Calculated properties

Crystal & Symmetry & Method & Density of states at the Fermi energy [per eV per atom] \\
\hline
Be1 La2 Sb4 & #115 & r2SCAN+rVV10 & 0.33 \\